DFT results

monoclinic Cs2TcF7 (space group C2/c, #15); DFT-r2SCAN; average Bader charge of Cs 0.95 e; average Bader charge of Tc 2.68 e; average Bader charge of F -0.65 e